[Boltzmann equation in PET-MAD, on a structure that the potential relaxed and DFT didn't] NaAlSi2O6 jadeite, temperature: 300: lattice thermal conductivity in its best direction at 300 K by the Boltzmann equation in a learned potential = 11.38 W/(m K), lattice thermal conductivity in its worst direction at 300 K by the Boltzmann equation in a learned potential = 6.87 W/(m K), ratio of the best direction's lattice thermal conductivity to the worst's at 300 K by the Boltzmann equation in a learned potential = 1.66, mean lattice thermal conductivity with one isotope of each element at 300 K by the Boltzmann equation in a learned potential = 8.46 W/(m K), share of the lattice thermal conductivity that is tunnelling between modes at 300 K by the Boltzmann equation in a learned potential = 7.68 %, share of the heat-carrying phonons' scattering that is by four-phonon collisions at 300 K by the Boltzmann equation in a learned potential = 4.9 %